DFT results

## Zr2NbTaN4 in Pmm2
r2SCAN results
cell volume: 90.37 Å³
number of atoms in the cell: 8

## Li5CrBr8 in Cmmm
r2SCAN results
cell volume (28 atoms): 645.7 Å³

## Cs2KPd3Tl4 in R3m
r2SCAN results
cell volume (hexagonal axes, 30 atoms): 1237 Å³
volume per atom: 41.22 Å³

## BaThI6 in Cc
r2SCAN+rVV10 results
cell volume (Z = 4): 1540 Å³

## Co2Rh4GaAl in P4/mmm
r2SCAN results
cell volume: 104.7 Å³
number of formula units Z: 1

## Ca3AuIn3SiGe in P-6
PET-MAD-S 1.6 (machine-learned potential) results
cell volume: 209.5 Å³
number of formula units Z: 1

## Ti2CoIr3 in R-3m
r2SCAN results
remark: doubtful: the cells may be in different spin or electronic states, so their differences needn't come from the stated change
cell volume (hexagonal axes, Z = 3): 264.7 Å³

## As4O7 in P-1
rVV10 results
cell volume: 290.6 Å³
number of formula units Z: 2

## Mn7Ge in Fm-3m
r2SCAN results
cell volume (Z = 4): 485.7 Å³

## LiOsPb2O6 in Fm-3m
r2SCAN results
cell volume: 491.2 Å³
number of atoms in the cell: 40

## MnCoB2 in Pmn2_1
MACE-MPA-0 (machine-learned potential) results
cell volume: 61.75 Å³
number of formula units Z: 2

## Ti2ZrRuN4 in P-6m2
HISS results
cell volume: 83.15 Å³
number of formula units Z: 1
volume per atom: 10.39 Å³